Computed values

Within DFT (r2SCAN), the Fe-Ni compound Fe3Ni4 (I4/mmm) is found to have a mean energy of a set of vacancies of 1.04 eV. the Hf-Al compound HfAl2 (Fd-3m) was studied in DFT (r2SCAN), where its mean energy of a set of vacancies equals 1.58 eV.